Calculated properties

When orthorhombic ThFe₅Al₇ in Imm2 is calculated with r2SCAN meta-GGA, the mean energy for a set of vacant lattice sites is 1.88 eV.
When tetragonal SrCa₂Zn in P4mm is calculated with r2SCAN meta-GGA, the mean energy for a set of vacant lattice sites is 0.99 eV.
We ran r2SCAN meta-GGA on Sc5Rh4Ag in P4/mmm and found that its mean energy for a set of vacant lattice sites is 1.48 eV.